{"formula": "Na₂SiO₃ (sodium metasilicate)", "sg": "Cmc2₁, No. 36", "xc": "derived from HSE06, and from the study of self-trapping (r2SCAN, with the carrier's self-interaction removed), with any spin-orbit correction", "calculated energy gap, corrected for any spin-orbit coupling, minus the depth of the self-trapped hole (STH) state measured from the VBM [eV]": 3.56}
{"formula": "Mg3 S6 Si2", "sg": "P3̄1c, No. 163", "xc": "derived from HSE06, and from the study of self-trapping (r2SCAN, with the carrier's self-interaction removed), with any spin-orbit correction", "calculated energy gap, corrected for any spin-orbit coupling, minus the depth of the self-trapped hole (STH) state measured from the VBM [eV]": 2.99}
{"formula": "B2 Na6 O7", "sg": "P2₁, No. 4", "xc": "derived from HSE06, and from the study of self-trapping (r2SCAN, with the carrier's self-interaction removed), with any spin-orbit correction", "calculated energy gap, corrected for any spin-orbit coupling, minus the depth of the self-trapped hole (STH) state measured from the VBM [eV]": 1.73}